Mn5 O8 (C2/m)
functional: Boltzmann equation in r2SCAN
remark: without scattering by spins
κ_L,max/κ_L,min (r2SCAN, 300 K): 1.76
lattice thermal conductivity along the least conductive direction at 300 K (r2SCAN): 8.35 W/mK
directionally averaged lattice thermal conductivity κ_L at 300 K from the r2SCAN phonon BTE: 12.41 W/mK